DFT results

Ca11InP9 (space group Iba2, orthorhombic) by r²SCAN => hole mass (along a) 0.34 m_e, hole mass (along c) 0.54 m_e, hole mass (along b) 1.6 m_e
Li3NdSb2 (space group P-3m1, trigonal) by r²SCAN => formation energy -1.00 eV per atom
germanium, F_Ge center by r²SCAN with HSE06 band edges (remark: further charges may be stable) => transition level below conduction band (-1/-2) 0.15 eV, transition level below conduction band (-2/-3) 0.13 eV
Ba2Au4Ga3Bi (space group P-4m2) by r²SCAN => width of hyperbolic range 0.00 eV, mean interband ε2 from 800 to 2500 nm 43
AlLa4Zn2 (space group R-3m, rhombohedral) by r²SCAN+SOC => theoretical band gap 0.00 eV
AgTlVF6 (space group F-43m), -4.5% biaxial strain in the (111) plane by r²SCAN => spin polarisation near the Fermi level 100 %, largest spin moment on one atom 1.021 μB, mean in-plane stress, positive in tension -1.129 GPa
Al2Ga3InP6 (space group Pmm2, orthorhombic) by r²SCAN => lowest optical phonon at the zone centre (negative if imaginary) 66.86 cm⁻¹, mean lattice thermal conductivity at 300 K 31.90 W/(m K), mean lattice thermal conductivity at 300 K with a single isotope of each element 32.46 W/(m K)
AgCdInS3 (space group Cm, monoclinic) by HSE06 => theoretical band gap 1.24 eV
CsF6PdZn (space group Imma, orthorhombic) by r²SCAN => energy above hull 15 meV/atom, cohesive energy 3.54 eV/atom, density 4.71 g/cm³
Fe2CoAuN (space group P4/mmm) by r²SCAN => electrons per atom (filled shells, Fe 3d) 6.6, band centre from the Fermi level (filled shells, Fe 3d) -3.28 eV, electrons per atom (filled shells, Co 3d) 7.7, band centre from the Fermi level (filled shells, Co 3d) -2.49 eV, electrons per atom (filled shells, Au 5d) 9.7, band centre from the Fermi level (filled shells, Au 5d) -5.33 eV
ThNCl (space group R-3m) by optB86b-vdW => formation energy -2.28 eV per atom
Mn5Si2 (space group P41212, tetragonal) by r²SCAN => net magnetic moment 0.14 μB per atom
ordered Sn0.5Si0.5O2 (space group P21, monoclinic) by r²SCAN => theoretical least direct gap 2.49 eV
tin(II) tungstate (space group P21/c, monoclinic) by r²SCAN => energy above hull 26 meV/atom, cohesive energy 5.76 eV/atom, density 6.94 g/cm³, formation energy with spin-orbit coupling -1.984 eV/atom [measured: SnWO4 (phase not stated): formation enthalpy -1163 kJ/mol (298 K)]
ordered Mg0.5Zn0.5S (space group R-3m, rhombohedral) by PBEsol => lowest optical phonon at the zone centre (negative if imaginary) 85.49 cm⁻¹, mean electronic relative permittivity 5.177, long-wavelength refractive index (mean over directions) 2.275, birefringence (extraordinary less ordinary index) 0.534
BiS3Sc (space group Pnma, orthorhombic) by HSE06 => theoretical band gap 2.36 eV